formula	symmetry	case	method	remark	result
RbAgSe₄	P2₁2₁2₁	selenium vacancy defect, Wyckoff site 4a, (x, y, z) = (0.13, 0.68, 0.62), atomic chemical potentials minimizing the defect formation energy	r²SCAN+rVV10 with HSE06 band edges	further charges may be stable	defect formation energy of the 0 charge state for EF at the valence band edge 0.86 eV; defect formation energy of the -1 charge state for EF at the valence band edge 2.34 eV; defect formation energy of the -2 charge state for EF at the valence band edge 4.01 eV
Cs3SrSn2Br9	P-3m1	-	r²SCAN+rVV10	-	main component Vzz of the EFG tensor at Sr -0.051 ×10²¹ V/m²; asymmetry parameter of the electric field gradient at Sr 0.00; size of the Sr NMR quadrupolar coupling CQ 0.377 MHz; highest Sr NQR frequency 0.063 MHz; main component Vzz of the EFG tensor at Sn 0.192 ×10²¹ V/m²; asymmetry parameter of the electric field gradient at Sn 0.00
Y₂SiO₄Te	Pbcm	-	HSE06	-	calculated smallest direct gap 2.78 eV
Ta₅Al₃C	P6₃/mcm	-	PBEsol + spin-orbit coupling	-	electron-phonon resistivity at 300 K 69.0 μΩ·cm
C₄H₁₄N₂O₁₁S₂U	C2/c	-	r²SCAN+rVV10	-	mean Bader atomic volume of nitrogen 10.8 Å3; mean Bader atomic volume of hydrogen 4.2 Å3; mean Bader atomic volume of uranium 14.3 Å3; mean Bader atomic volume of carbon 8.0 Å3; mean Bader atomic volume of oxygen 16.2 Å3; mean Bader atomic volume of sulfur 3.5 Å3
Y₂ZnS₄	Pnma	zinc vacancy defect	r²SCAN with HSE06 band edges	-	FWHM at room temperature of the luminescence from electron capture by a centre of charge -1 0.44 eV
Cs₃Cd₂Br₅Cl₂	I4/mmm	-	r²SCAN+rVV10	-	ΔE(VB1–VB2) 0.00 eV
Ba2TlVO6	I4/m	on the lattice of Ba2TlNbO6	r2SCAN	doubtful	minimum optical phonon frequency ω_min at the Γ point (imaginary modes negative) -111.7 cm⁻¹
Ca2CrVO6	P21/c	-	HSE06	-	calculated smallest direct gap 2.22 eV
NiRuZnSn	F4̄3m	119Sn Mössbauer spectrum	r2SCAN	-	isomer shift at Sn nuclei (CaSnO₃ or SnO₂ standard) 1.25 mm/s; electric quadrupole splitting at the tin nucleus 0.00 mm/s
Sc₄In₂O₉	P3̄c1	-	r2SCAN	-	root-mean-square displacement of Sc along one axis at 0 K 0.040 angstrom; root-mean-square displacement of In along one axis at 0 K 0.032 angstrom; root-mean-square displacement of O along one axis at 0 K 0.054 angstrom
La₂MgMnO₆	R3̄	-	r²SCAN+U	-	nearest-neighbour Mn–O distance 1.90 angstrom; nearest-neighbour Mg–O distance 2.04 angstrom; nearest-neighbour La–O distance 2.44 angstrom
CaAs	P6̄2m	T = 300 K	r²SCAN+rVV10	-	frequency ω at which the normalized cumulative κL of 100 nm grains reaches 50% 77 cm⁻¹; frequency ω at which the normalized cumulative κL of 100 nm grains reaches 90% 168 cm⁻¹
ScHf2NiIr2Al3	Amm2	-	r2SCAN	-	interband contribution to ε2 at 0.5 eV 71; interband contribution to ε2 at 0.75 eV 36; interband contribution to ε2 at 1 eV 18; interband contribution to ε2 at 1.25 eV 24; interband contribution to ε2 at 1.5 eV 29; interband contribution to ε2 at 2 eV 17
Er2Ni2Pb	Cmmm	-	r2SCAN	-	Er 5d orbital occupancy per atom 2.2; occupied Er 5d band centre relative to EF -2.45 eV; Ni 3d orbital occupancy per atom 8.9; occupied Ni 3d band centre relative to EF -1.96 eV; Pb 6s orbital occupancy per atom 1.5; occupied Pb 6s band centre relative to EF -9.07 eV
AmZrO₃	Pnma	-	r²SCAN shifted to the HSE06 gap	-	calculated absorption onset relative to the band gap 0.12 eV; photon energy at which the direct absorption coefficient reaches 10 μm⁻¹ 1.83 eV; coefficient of direct absorption for 589 nm light 19 per μm; limiting efficiency of a 0.5-micrometre-thick solar cell based on the direct absorption spectrum 28.3 %